Computed values

With r²SCAN, harmonic, at constant volume, we obtain for LaCu<sub>3</sub>Al<sub>2</sub> intermetallic (Cmmm, no. 65) a harmonic vibrational heat capacity at 298 K calculated with r2SCAN of 140.4 J/(mol K). Calculations on gallia (Ga2O3) (Cc, no. 9) with r²SCAN, harmonic, at constant volume yield a harmonic vibrational heat capacity at 298 K calculated with r2SCAN of 91.5 J/(mol K). Experimentally, Ga2O3 (C2/m) has a heat capacity of 91.8 J/(mol K) (298 K). With r²SCAN+rVV10, harmonic, at constant volume, we obtain for Cd3ZnSe4 (I-42m) a harmonic vibrational heat capacity at 298 K calculated with r2SCAN of 191.2 J/(mol K). Calculations on GdMnOsH6 (F-43m) (element: H) with r²SCAN, harmonic, at constant volume yield a harmonic vibrational heat capacity at 298 K calculated with r2SCAN of 122.4 J/(mol K). Calculations on LiBaSb (P63/mmc) (element: Ba) with r²SCAN+rVV10, harmonic, at constant volume yield a harmonic vibrational heat capacity at 298 K calculated with r2SCAN of 70.2 J/(mol K).